Simulation summary

N-type conduction in monoclinic BaCuF6Ga (C2, No. 5) was studied in HSE06 with spin–orbit coupling, where its highest power factor over relaxation time (300 K) equals 3.3 ×10¹⁰ W/(m K² s), its highest power factor over relaxation time (600 K) equals 9.1 ×10¹⁰ W/(m K² s) and its highest power factor over relaxation time (900 K) equals 16 ×10¹⁰ W/(m K² s).